## Cs2K2BeAs2 (R-3m)
r2SCAN results
unit cell volume (hexagonal axes, 21 atoms): 825.2 Å³

## Pd2Cu3 (R-3m)
r2SCAN results
unit-cell volume (hexagonal axes): 195.3 Å³
number of formula units Z: 3